Simulation summary

| compound | space group | theory | result | experiment |
|---|---|---|---|---|
| TaRb2OF5 | I4mm | r²SCAN | hull distance 46 meV per atom; atomization energy per atom 5.15 eV/atom; density 4.52 g/cm³; formation energy with SOC -3.294 eV/atom | - |
| C8H5CuN2O2 | P21/c | r2SCAN+rVV10 | hull distance 239 meV per atom; atomization energy per atom 5.33 eV/atom; density 2.23 g/cm³ | - |
| SrSO3 | Pnma | r²SCAN | hull distance 71 meV per atom; atomization energy per atom 5.01 eV/atom; density 3.94 g/cm³ | SrSO3 (orthorhombic): density = 3.9 g/cm³ |
| RhAgS2 | R-3m | r²SCAN | hull distance 0.0 meV per atom; atomization energy per atom 4.02 eV/atom; density 5.90 g/cm³ | - |
| C32H30S2 | P-1 | r2SCAN+rVV10 | hull distance 144 meV per atom; atomization energy per atom 5.05 eV/atom; density 1.29 g/cm³ | - |
| Sn5SrBa4O15 | P4/mmm | r²SCAN | hull distance 7 meV per atom; atomization energy per atom 5.21 eV/atom; density 7.00 g/cm³; formation energy with SOC -2.454 eV/atom | - |
| InMgBiCl6 | P-31c | r2SCAN+rVV10 | hull distance 84 meV per atom; atomization energy per atom 3.14 eV/atom; density 3.49 g/cm³; formation energy with SOC -1.440 eV/atom | - |
| Na2In2Te3Se | C2 | r2SCAN+rVV10 | hull distance 29 meV per atom; atomization energy per atom 2.99 eV/atom; density 4.38 g/cm³; formation energy with SOC -0.767 eV/atom | - |
| MnAgNaCl6 | C2 | r2SCAN+U+rVV10 | hull distance 22 meV per atom; density 3.10 g/cm³ | - |
| KHgBC3N3Cl | P21/c | r²SCAN | hull distance 489 meV per atom; atomization energy per atom 4.84 eV/atom; density 3.07 g/cm³; formation energy with SOC -0.238 eV/atom | - |
| Fr3AmP2O8 | P-3m1 | r²SCAN | hull distance 0.0 meV per atom; density 6.85 g/cm³; formation energy with SOC -2.616 eV/atom | - |
| RhZnSr2O6 | I4/m | r²SCAN | hull distance 0.0 meV per atom; atomization energy per atom 4.66 eV/atom; density 5.97 g/cm³ | - |
| ZrVP3O12 | R3c | r²SCAN | hull distance 52 meV per atom; atomization energy per atom 5.84 eV/atom; density 3.00 g/cm³ | - |
| Sr2P | Cmce | r2SCAN+rVV10 | hull distance 79 meV per atom; atomization energy per atom 3.48 eV/atom; density 2.69 g/cm³ | - |
| HgAg2SiTe3Se | Cm | r2SCAN+rVV10 | hull distance 45 meV per atom; atomization energy per atom 2.91 eV/atom; density 6.42 g/cm³; formation energy with SOC -0.142 eV/atom | - |
| Y(OH)2I | P21/m | r2SCAN+rVV10 | hull distance 2 meV per atom; atomization energy per atom 4.77 eV/atom; density 4.86 g/cm³; formation energy with SOC -2.070 eV/atom | - |